Calculated properties

HfZrO4 (space group Pc), W on Hf's site next to a vacancy of Zr, an ordered alloy
functional: PBE0
remark: some electrons of W_Hf–v_Zr(-7) may be the host's own; W_Hf–v_Zr(-7) may not be converged; some electrons of W_Hf(-3) may be the host's own; v_Zr can rearrange into a lower defect; a level of W_Hf–v_Zr may be missing
pair binding energy (isolated defects minus complex) for W$_{\mathrm{Hf}}^{3-}$ + V$_{\mathrm{Zr}}^{4-}$ -> (W$_{\mathrm{Hf}}$–V$_{\mathrm{Zr}}$)$^{7-}$: -1.19 eV

β-Si$_{3}$N$_{4}$, complex formed by C substituting for Si and Ge substituting for Si
functional: HSE06 hybrid DFT
pair binding energy (isolated defects minus complex) for p-type limit, E$_{F}$ = E$_{v}$: 0.27 eV
pair binding energy (isolated defects minus complex) for E$_{F}$ = E$_{v}$ + E$_{g}$/2: 0.15 eV
pair binding energy (isolated defects minus complex) for neutral pair from neutral constituents: 0.15 eV